Simulation summary

Task: estimate the HSE06 result for a Hg self-interstitial in mercury(II) hydroxide nitrate (Hg(NO₃)(OH)) (P2₁/c) (remark: further charges may be stable).
Answer: transition level above valence band (+2/0) 2.22 eV and transition level below conduction band (+2/0) 1.56 eV